DFT results

[r2SCAN] Al3Ca3CuGe2 (space group No. 189): quadrupole coupling size (Cu) = 7.30 MHz, highest NQR line (Cu) = 3.65 MHz, field gradient Vzz (Al) = -1.24 ×10²¹ V/m², field gradient's asymmetry (Al) = 0.19, quadrupole coupling size (Al) = 4.38 MHz, highest NQR line (Al) = 1.31 MHz
[r2SCAN+rVV10] GeO (germanium(II) oxide) (space group No. 44) (remark: elastically unstable): elastic constant (C11) = 128 GPa, elastic constant (C12) = -1.3 GPa, elastic constant (C13) = 17.0 GPa, elastic constant (C22) = 14.7 GPa, elastic constant (C23) = 0.1 GPa, elastic constant (C33) = 20.6 GPa